Calculated properties

Q: What does r2SCAN+U give for Li12MgFe3(HPO4)4(PO4)4 (P-1)?
A: The volume of the conventional unit cell (60 atoms) is 567.0 Å³.

Q: What does PET-OMat-S (machine-learned potential) give for Sc2TaTi3Fe6 (I4mm)?
A: The cell volume V is 331.6 Å³ and the number of atoms in the cell is 24.

Q: What does HSE12 give for SrOs2O6 (P-31m)?
A: The unit cell volume is 123.9 Å³, the number of atoms in the cell is 9 and the volume per atom is 13.77 Å³.

Q: What does GGA-PBE give for GaCrSe2 (Fd-3m)?
A: The volume of the conventional unit cell (64 atoms) is 1325 Å³.

Task: estimate the vdW-DF2 result for CaAuAgSiGe (C2221).
Answer: volume of the unit cell 445.5 Å³, number of atoms in the cell 20 and volume per atom 22.28 Å³

Task: estimate the GGA-PBEsol result for KAg3ZrSe2S2 (Cmm2).
Answer: unit cell volume (Z = 2) 477.0 Å³ and volume per atom 26.50 Å³

Q: What does r²SCAN give for Pa2PbC (R-3m)?
A: The unit cell volume (hexagonal axes, 12 atoms) is 258.7 Å³.

Q: What does HSE03 give for AgAlSe2 (P3m1)?
A: The conventional cell volume (4 atoms) is 85.74 Å³.

Q: What does r²SCAN give for Fr2CuAgO4 (Amm2)?
A: The conventional cell volume (16 atoms) is 389.4 Å³.

Q: What does r²SCAN give for CaFe2PN (Cmcm)?
A: The unit cell volume (Z = 4) is 265.6 Å³ and the volume per atom is 13.28 Å³.

Q: What does r²SCAN give for TiVRu2 (P4/mmm)?
A: The cell volume is 55.56 Å³ and the number of atoms in the cell is 4.

Q: What does optB86b-vdW give for LiPtIn2 (Fm-3m)?
A: The volume of the conventional unit cell is 284.5 Å³, the number of atoms in the cell is 16 and the volume per atom is 17.78 Å³.

Q: What does HSE06+D3(BJ) give for WVS2Se2 (P-6m2)?
A: The unit cell volume is 105.8 Å³, the number of formula units Z is 1 and the volume per atom is 17.63 Å³.

Task: estimate the r2SCAN+rVV10 result for ZrPt3Se5Te3 (P3m1).
Answer: cell volume 283.5 Å³ and number of formula units Z 1

Q: What does r²SCAN give for Pd5PtSi (P4/mmm)?
A: The unit cell volume is 105.7 Å³ and the number of atoms in the cell is 7.

Task: estimate the r²SCAN result for KLi4ScS4 (R3m).
Answer: unit cell volume (hexagonal axes, Z = 3) 582.6 Å³

Q: What does r²SCAN give for CuRu4 (C2/m)?
A: The unit cell volume (10 atoms) is 133.3 Å³ and the volume per atom is 13.33 Å³.

Q: What does SCAN+rVV10 give for BaMgAsH (P4/nmm)?
A: The cell volume V is 182.2 Å³ and the number of atoms in the cell is 8.

Task: estimate the r²SCAN result for La4Te2Se2HF3 (Cm).
Answer: unit cell volume 541.5 Å³, number of formula units Z 2 and volume per atom 22.56 Å³

Q: What does DFT-LDA give for Y3Pt2Ni3 (P-62m)?
A: The volume of the conventional unit cell (8 atoms) is 138.8 Å³ and the volume per atom is 17.35 Å³.

Q: What does GGA-PBE give for In4AlGa3N7P (Pm)?
A: The unit cell volume (16 atoms) is 234.2 Å³.

Q: What does PET-OMat-S (machine-learned potential) give for Ba8Zn4N4SbAs2P (Cm)?
A: The cell volume is 1096 Å³, the number of formula units Z is 2 and the volume per atom is 27.41 Å³.

Q: What does r²SCAN give for Fe8Co (I4/mmm)?
A: The cell volume is 209.7 Å³, the number of formula units Z is 2 and the volume per atom is 11.65 Å³.

Q: What does HSE give for Ag12Al5Zn (P-62m)?
A: The volume of the unit cell (Z = 1) is 300.4 Å³.

Q: What does r²SCAN give for NaBi(SO4)2 (P21/m)?
A: The cell volume is 317.0 Å³ and the number of formula units Z is 2.

Task: estimate the SG4 result for Zr15Ru (Pm-3m).
Answer: cell volume V (Z = 1) 345.2 Å³

Task: estimate the MACE-MPA-0 (machine-learned potential) result for SnC3Si12 (P3m1).
Answer: cell volume V (Z = 1) 274.0 Å³

Q: What does PET-MAD-S 1.6 (machine-learned potential) give for Nb7W (I4/mmm)?
A: The unit cell volume is 286.4 Å³ and the number of atoms in the cell is 16.

Task: estimate the r²SCAN result for LiAcPt2In (I-4m2).
Answer: cell volume V 217.2 Å³ and number of formula units Z 2

Q: What does HSE06+D3 give for BaBi2O4 (C2/m)?
A: The unit cell volume (Z = 4) is 510.7 Å³.

Q: What does SevenNet-l3i5 (machine-learned potential) give for SnSe2O6 (P21/c)?
A: The volume of the conventional unit cell is 287.8 Å³, the number of atoms in the cell is 18 and the volume per atom is 15.99 Å³.

Task: estimate the r2SCAN+U result for KFeO2 (C222).
Answer: unit cell volume 689.6 Å³ and number of atoms in the cell 40